Calculated properties

CoCu3 (Pmmm) | RPBE (remark: another spin order may be lower) | total spin moment 1.51 μB per formula unit
bismuth selenoiodide (Pnma) | vdW-DF3-opt2 | net moment per formula unit 0.00 μB
Y2Co2Ga (Cmmm) | HSE06 hybrid DFT (remark: other calculations of this phase find no net moment) | total magnetic moment 1.95 μB/formula unit
Sc2HI3 (C2/m) | r²SCAN+rVV10 | net magnetic moment 0.00 μB per formula unit
RbAuI3 (I4/mmm) | r²SCAN+rVV10 | total spin moment per formula unit 0.00 μB
NaCrAs2O7 (C2) | r²SCAN+U | net moment 0.00 μB/formula unit
ZnNi3O2(SeO3)2 (R-3m) | r²SCAN+U | total magnetic moment 0.00 μB/formula unit
L12 ScPt3 (Pm-3m) | DFT (PBE) | net magnetic moment 0.00 μB per formula unit